{"formula": "F5 Mg1 Rb1 Tl2", "sg": "Immm, No. 71", "xc": "r2SCAN shifted to the HSE06 gap", "direct absorption onset at α = 1 μm⁻¹ [eV]": 4.78, "computed absorption onset relative to the band gap [eV]": 0.19, "direct absorption onset at α = 10 μm⁻¹ [eV]": 4.86, "direct optical absorption coefficient α at λ = 589 nm [per μm]": 0.00, "photovoltaic efficiency limit of a 0.5 μm film from direct optical transitions [%]": 0.0}
{"formula": "Rb2PtH4", "sg": "P42/mnm", "xc": "r2SCAN shifted to the HSE06 gap with spin–orbit coupling", "direct absorption onset at α = 1 μm⁻¹ [eV]": 4.13, "computed absorption onset relative to the band gap [eV]": 0.01, "direct absorption onset at α = 10 μm⁻¹ [eV]": 4.21, "direct optical absorption coefficient α at λ = 589 nm [per μm]": 0.00, "photovoltaic efficiency limit of a 0.5 μm film from direct optical transitions [%]": 0.0}
{"formula": "Ba3(BO3)2", "sg": "R-3c", "xc": "r2SCAN shifted to the HSE06 gap", "direct absorption onset at α = 1 μm⁻¹ [eV]": 6.24, "computed absorption onset relative to the band gap [eV]": 0.22, "direct absorption onset at α = 10 μm⁻¹ [eV]": 6.81, "direct optical absorption coefficient α at λ = 589 nm [per μm]": 0.00, "photovoltaic efficiency limit of a 0.5 μm film from direct optical transitions [%]": 0.0}
{"formula": "K1 O7 P2 Yb1", "sg": "P21/c, No. 14", "xc": "r2SCAN shifted to the HSE06 gap", "direct absorption onset at α = 1 μm⁻¹ [eV]": 5.03, "computed absorption onset relative to the band gap [eV]": 0.04, "direct absorption onset at α = 10 μm⁻¹ [eV]": 11.32, "direct optical absorption coefficient α at λ = 589 nm [per μm]": 0.00, "photovoltaic efficiency limit of a 0.5 μm film from direct optical transitions [%]": 0.0}